{"formula": "CoAgO2", "sg": "P63/mmc", "case": "lithium interstitial, growth conditions most conducive to defect formation", "xc": "r2SCAN with HSE06 band edges", "remark": "further charges may be stable", "formation energy (EF = Eg/2) [eV]": 2.28}
{"formula": "CrO3", "sg": "Ama2", "case": "substitutional fluorine impurity at the oxygen site, 4b position, fractional coordinates 0.25, 0.28, 0.13, equilibrated with the material's decomposition products", "xc": "r2SCAN+rVV10 with HSE06 band edges", "formation energy (EF = Eg/2) [eV]": 0.61}
{"formula": "Sn3Ba2O8", "sg": "C2/m", "case": "barium vacancy, growth conditions most conducive to defect formation", "xc": "r2SCAN with HSE06 band edges", "formation energy (EF = Eg/2) [eV]": 3.14}
{"formula": "3R-MoTe2", "sg": "R3m", "case": "interstitial Mo, in the growth that favours it most", "xc": "r2SCAN+rVV10 with HSE06 band edges", "remark": "further charges may be stable", "formation energy (EF = Eg/2) [eV]": 3.48}
{"formula": "Cd2GeP4", "sg": "Pnma", "case": "substitutional silicon impurity at the phosphorus site, 4c site at fractional coordinates (0.1, 0.25, 0.42), growth optimized for forming this defect", "xc": "r2SCAN with HSE06 band edges", "formation energy (EF = Eg/2) [eV]": 0.96}
{"formula": "Ba3As14", "sg": "P21/c", "case": "N on As's site, site 4e at 0.39 0.56 0.82, in the growth that favours it most", "xc": "r2SCAN+rVV10 with HSE06 band edges", "remark": "further charges may be stable", "formation energy (EF = Eg/2) [eV]": 1.79}
{"formula": "ordered Mg0.8Zn0.2Se", "sg": "R3m", "case": "zinc vacancy, growth conditions most conducive to defect formation", "xc": "r2SCAN+rVV10 with HSE06 band edges", "remark": "further charges may be stable", "formation energy (EF = Eg/2) [eV]": 1.54}
{"formula": "Ru2Si3", "sg": "Pbcn", "case": "substitutional antimony impurity at the silicon site, 8d site (0.13, 0.4, 0.4), growth conditions most favorable to the defect", "xc": "r2SCAN with HSE06 band edges", "remark": "further charges may be stable", "formation energy (EF = Eg/2) [eV]": 1.09}